Computed values

Task: estimate the r2SCAN+rVV10 result for Ba(OH)2 (space group Imm2).
Answer: volume of the conventional unit cell 134.9 Å³ and number of atoms in the cell 10